First-principles data

We ran r²SCAN shifted to the HSE06 gap on Ba2InPaO6 [Fm-3m] and found that its long-wavelength index of refraction is 1.95, its electronic part of the relative permittivity (εel) is 3.80, its RI at 589 nm is 1.98, its Abbe number Vd is 45, its direct-transition absorption onset at α = 1 × 10⁴ cm⁻¹ is 6.01 eV and its calculated optical absorption onset relative to Eg is 0.79 eV.

We ran r2SCAN on matsubaraite (Sr4Ti5Si4O22) [C2/m] and found that its average QTAIM atomic volume of Sr is 16.2 Å^3, its average QTAIM atomic volume of Ti is 6.9 Å^3, its average QTAIM atomic volume of Si is 2.8 Å^3 and its average QTAIM atomic volume of O is 14.3 Å^3.

We ran r²SCAN+SOC on Ag2SeO4 [Fddd] (remark: The undoped crystal's own electrons and holes change the coefficient by 10 μV/K or more up to 10¹⁸ per cm³ at 600 K and up to 10¹⁹ at 900 K, and the second set's often at heavier doping and lower temperature too. Those values, of which some even have their sign reversed, hang on the gap, and on giving electrons and holes the same relaxation time. r2SCAN usually makes a gap too narrow. HSE06 gives these bands a gap of 2.16 eV) and found that its σaa/τ at zero doping and T = 600 K is 0.0025 ×10¹⁸ per Ω m s, its σaa/τ at zero doping and T = 900 K is 0.074 ×10¹⁸ per Ω m s, its intrinsic electrical conductivity in the b direction divided by the relaxation time at 600 K is 0.0026 ×10¹⁸ per Ω m s, its intrinsic electrical conductivity in the b direction divided by the relaxation time at 900 K is 0.078 ×10¹⁸ per Ω m s, its intrinsic c-axis conductivity per unit relaxation time (σc/τ) at T = 600 K is 0.0034 ×10¹⁸ per Ω m s and its intrinsic c-axis conductivity per unit relaxation time (σc/τ) at T = 900 K is 0.10 ×10¹⁸ per Ω m s.

When La3Ni3Bi [P63/m] is calculated with r2SCAN, the Bi 6s electron count per atom (filled states) is 1.6, the occupied Bi 6s band centre relative to EF is -10.62 eV, the Bi 6p electron count per atom (filled states) is 3.7 and the occupied Bi 6p band centre relative to EF is -2.15 eV.

When ordered LuInTe1.6Se0.4 [R-3m] is calculated with Meep, on r²SCAN with the gap of HSE06, the extinction ratio of the wire-grid polariser at a wavelength of 365 nm is 52.1 dB and the wire-grid polarizer transmittance at 365 nm is 57 %.

When CeSCl [Pbca] is calculated with r²SCAN+rVV10, the hole effective mass along a is 4.3 m_0, the c-axis hole mass mh,c is 12 m_0 and the b-axis hole mass mh,b is 20 m_0.

We ran r2SCAN on CaSn2O5 [P-1] and found that its elastic stiffness constant C11 is 255 GPa, its elastic stiffness constant C12 is 131 GPa, its elastic stiffness constant C13 is 92.6 GPa, its elastic stiffness constant C22 is 203 GPa, its elastic stiffness constant C23 is 107 GPa and its elastic stiffness constant C33 is 221 GPa.

When Zr3Pd2PtGa3 [P-6] is calculated with r2SCAN, the ⟨ε2^inter⟩ (800–2500 nm) is 29.